At the LDA level, O4SiTi (F-43m) shows a unit cell volume (Z = 4) of 482.2 Å³.
At the PBEsol level, CaN3W (P1) shows a volume of the unit cell (10 atoms) of 132.8 Å³ and a volume per atom of 13.28 Å³.
At the r2SCAN level, Pb5Se6Sn (C2/m) shows a cell volume V of 699.5 Å³ and a number of atoms in the cell of 24.
According to SevenNet-0 (machine-learned potential), La2MoFeSn2 (P-4m2) has a unit cell volume (Z = 1) of 152.9 Å³.
At the LDA level, Cd3Hg3S2Se4 (P3m1) shows a conventional cell volume (Z = 1) of 321.0 Å³ and a volume per atom of 26.75 Å³.
According to PBE+D3(BJ), ReSSe (P63mc) has a cell volume (6 atoms) of 106.8 Å³.
At the PBE level, Rh3Te4 (Fd-3m) shows a unit cell volume of 1349 Å³, a number of formula units Z of 8 and a volume per atom of 24.09 Å³.
According to PBEsol, Pb2Rh6SnTi3 (Immm) has a conventional cell volume (Z = 2) of 376.0 Å³.
According to LDA, S6TiZr (Pm) has a cell volume of 147.4 Å³ and a number of formula units Z of 1.
At the PBE level, FeSn2W (P21) shows a conventional cell volume of 145.3 Å³ and a number of formula units Z of 2.
At the PBEsol level, BO3Y (P21/m) shows a volume of the conventional unit cell (10 atoms) of 110.0 Å³ and a volume per atom of 11.00 Å³.
According to r2SCAN, As2Ga2Ti5 (Cmce) has a volume of the unit cell of 589.3 Å³ and a number of atoms in the cell of 36.
According to r2SCAN, CsO2Pd (Cmcm) has a volume of the unit cell of 385.1 Å³ and a number of atoms in the cell of 16.
According to SevenNet-l3i5 (machine-learned potential), MgLa2TlN (P4/mmm) has a volume of the unit cell of 119.6 Å³ and a number of formula units Z of 1.
According to PBEsol, L21 Cu2InY has a volume of the conventional unit cell (Z = 4) of 279.4 Å³.
At the PBE level, monoclinic AlNbO4 shows a volume of the unit cell of 290.0 Å³, a number of atoms in the cell of 24 and a volume per atom of 12.08 Å³.
At the r2SCAN level, IrRu3 (P63/mmc) shows a conventional cell volume (8 atoms) of 109.8 Å³.
At the PET-OMAD-S+D3(BJ) (machine-learned potential) level, beta-As2Te3 shows a volume of the conventional unit cell (hexagonal axes) of 382.4 Å³ and a number of atoms in the cell of 15.
According to r2SCAN+D3(BJ), Ba2TiSiO6 (Fm-3m) has a unit-cell volume of 464.8 Å³, a number of formula units Z of 4 and a volume per atom of 11.62 Å³.
At the r2SCAN level, Cu4DyZn2 (I4/mmm) shows a unit cell volume (14 atoms) of 200.6 Å³.
According to PBE, Ba6EuTe7 (R-3) has a conventional cell volume (hexagonal axes) of 1798 Å³ and a number of atoms in the cell of 42.
At the r2SCAN+D4 level, RhTe (R-3m) shows a unit-cell volume (hexagonal axes) of 262.0 Å³, a number of formula units Z of 6 and a volume per atom of 21.83 Å³.
According to WC, AlGa3N2P2 (Amm2) has a cell volume V of 248.9 Å³ and a number of formula units Z of 2.
At the PET-MAD-S 1.6+D3(BJ) (machine-learned potential) level, PtS2 (P63mc) shows a unit cell volume (6 atoms) of 113.5 Å³.
According to PET-OMat-S (machine-learned potential), NaLiAl2Te4 (I-4) has a volume of the conventional unit cell of 529.6 Å³, a number of formula units Z of 2 and a volume per atom of 33.10 Å³.
At the HSE06 level, AgI4Li2Na (I-4) shows a volume of the conventional unit cell of 581.6 Å³ and a number of atoms in the cell of 16.
According to PBEsol, Cu2La2O5 (P42/m) has a cell volume V (18 atoms) of 238.8 Å³.
At the r2SCAN+D3(BJ)-ATM level, Sc2H3P3O9 (P63/m) shows a cell volume of 451.5 Å³ and a number of formula units Z of 2.
At the r2SCAN+rVV10 level, B2GeSe5 (P-4m2) shows a volume of the conventional unit cell (Z = 1) of 174.6 Å³.
According to HSE03+SOC, AgGeBi (P3m1) has a unit cell volume (3 atoms) of 72.76 Å³.
At the r2SCAN level, δ-B3BiO6 shows a volume of the conventional unit cell (Z = 4) of 353.2 Å³.
According to r2SCAN, AgCrIr2 (P4/mmm) has a conventional cell volume (72 atoms) of 1048 Å³.